Calculated properties

| Formula | Space group | System | experimental value | Functional | Remark | Result |
|---|---|---|---|---|---|---|
| Hf | P6/mmm | - | - | r2SCAN | - | one-dimensional rms displacement of Hf atoms at 298 K 0.072 Å |
| MnPdTi4 | P4/mmm | - | - | r2SCAN | - | distance between the nearest titanium and manganese atoms 2.66 Å; distance between the nearest titanium and palladium atoms 2.74 Å |
| ilmenite-type zinc metasilicate | R-3 | - | bulk modulus 216 GPa (ilmenite, static compression XRD) | r2SCAN | - | pressure coefficient of the highest-frequency mode 3.8 cm-1/GPa; mode gamma of the highest-energy phonon 1.00; smallest Gruneisen parameter of phonon modes at 50 cm-1 and above 0.68; bulk modulus 210 GPa |
| NiSb3Zr5 | P63/mcm | - | - | r2SCAN | - | bulk elastic modulus 124 GPa |
| β-Ga0.5Al1.5O3/β-Ga0.75Al1.25O3 interface, strained to β-AlGaO3 (010) | - | - | - | a dielectric-dependent hybrid + spin-orbit coupling | - | CBM of β-Ga0.75Al1.25O3 relative to β-Ga0.5Al1.5O3 -0.183 eV; calculated energy gap of β-Ga0.5Al1.5O3 6.93 eV; calculated energy gap of β-Ga0.75Al1.25O3 6.67 eV |
| GeLaRu | P4/nmm | - | - | r2SCAN | - | density of states within about 0.4 eV of the Fermi energy 0.674 states/eV per atom |
| 8H-zinc monosulfide | - | Zn self-interstitial (Zn_i) | - | r2SCAN with HSE06 band edges | further charges may be stable | E_ZPL (hole capture, initial charge +1) 2.28 eV; relaxation energy for hole capture in charge state +1 0.83 eV; PL band maximum ħω_max for radiative capture of a VBM hole in charge state +1 1.44 eV; spectral width of the emission at room temperature (h⁺ capture, initial q = +1) 0.51 eV |
| Ba3Pd3Zn | C2/m | - | - | r2SCAN | - | elastic modulus c44 15.9 GPa; elastic modulus c55 17.6 GPa; elastic modulus c66 18.1 GPa; elastic modulus c15 -3.2 GPa; elastic modulus c25 -0.4 GPa; elastic modulus c35 -2.8 GPa |
| Cm4TiO4Se4 | C2/m | - | - | r2SCAN | - | mean atomic basin volume of curium from Bader analysis 18.4 Å³; average QTAIM atomic volume of Ti 8.7 Å³; average QTAIM atomic volume of O 11.9 Å³; average QTAIM atomic volume of Se 33.7 Å³ |
| SrBi2O6 | P-31m | O vacancy, in equilibrium with the phases into which the crystal would decompose | - | r2SCAN with HSE06 band edges | - | formation energy at the VBM for charge state +2 -1.62 eV; formation energy at the VBM for charge state +1 0.03 eV; formation energy at the VBM for charge state 0 2.11 eV; formation energy at the VBM for charge state -1 4.92 eV; formation energy at the VBM for charge state -2 8.23 eV |
| RbHg2VBr8 | P-1 | - | - | r2SCAN+rVV10 shifted to the HSE06 gap | - | RI (long-wavelength limit) 1.97; high-frequency dielectric constant 3.90; real part of the complex refractive index at 589 nm 2.05; birefringence Δn at long wavelengths 0.175; 589 nm birefringence 0.204; E_onset (direct absorption, α = 1/μm) 2.57 eV |
| MgAuZn | P-62m | - | - | r2SCAN | - | Re εr at 633 nm wavelength -27; imaginary part of the relative permittivity at 633 nm 16 |
| F6HfMn | C2/m | - | - | r2SCAN+U+rVV10 shifted to the HSE06 gap | - | RI (long-wavelength limit) 1.51; high-frequency dielectric constant 2.29; real part of the complex refractive index at 589 nm 1.52; birefringence Δn at long wavelengths 0.066; 589 nm birefringence 0.068; νd 80 |
| amorphous Zn60Ga20W20 oxide | - | - | - | r2SCAN+rVV10 | a learned potential made the glass | amorphous limit of thermal conductivity (Cahill–Pohl) at room temperature 0.84 W/(m K); high-temperature limit of the Cahill-Pohl minimum thermal conductivity 0.91 W/(m K); longitudinal sound speed cL 4.39 km s⁻¹; transverse sound velocity 2.23 km s⁻¹ |
| CaRuAl4 | Pmma | - | - | r2SCAN | - | mean imaginary part of the interband dielectric function from 800 to 2500 nm 18 |
| Ni2Se3Zn | P-3m1 | - | - | r2SCAN | - | interband part of Im ε(ω) at a photon energy of 0.5 eV 57; interband part of Im ε(ω) at a photon energy of 0.75 eV 32; interband part of Im ε(ω) at a photon energy of 1 eV 22; interband part of Im ε(ω) at a photon energy of 1.25 eV 21; interband part of Im ε(ω) at a photon energy of 1.5 eV 27; interband part of Im ε(ω) at a photon energy of 2 eV 23 |
| Be3(AsO4)2·2H2O | C2/c | - | - | r2SCAN + spin-orbit coupling | - | valence-band spin splitting 0.00 meV; valence-band spin-splitting coefficient α 0.00 eV Å; spin splitting of the conduction band 0.00 meV; SOC-induced spin-splitting parameter α (conduction band) 0.00 eV Å |
| CaPdAu6 | P4/mmm | - | - | r2SCAN | - | N(EF) 0.35 per eV per atom |
| CoSi4Ti | R-3m | - | - | PBEsol+DMFT | - | largest long-lived d-shell local moment in the paramagnetic state 0.097 μ_B; largest instantaneous d-electron local moment 1.627 μ_B; mass enhancement factor 1.120 |
| CrF5Ga | C2/c | - | - | r2SCAN+U | - | effective mass of holes in the c direction 34 m₀; effective mass of holes in the b direction 46 m₀ |
| alpha-europium(III) molybdate | - | - | - | r2SCAN | the magnetic order is undecided | magnetic moment per atom 0.71 μB per atom |
| F6PbRb2Zn | Fm-3m | on the lattice of Rb2CdZnF6 | - | DD-RSH-CAM | - | calculated min. direct gap 8.282 eV |
| Lu3Cu3SeS5 | P31m | - | - | HSE06 | - | volume per atom 20.4 Å^3/atom |
| GaSb0.625As0.375/GaSb0.1875As0.8125 interface, strained to InP (001) | - | - | - | HSE06 + spin-orbit coupling | - | CBM of GaSb0.1875As0.8125 relative to GaSb0.625As0.375 -0.287 eV; VBM of GaSb0.625As0.375 relative to GaSb0.1875As0.8125 0.229 eV; calculated energy gap of GaSb0.625As0.375 0.648 eV; calculated energy gap of GaSb0.1875As0.8125 0.590 eV |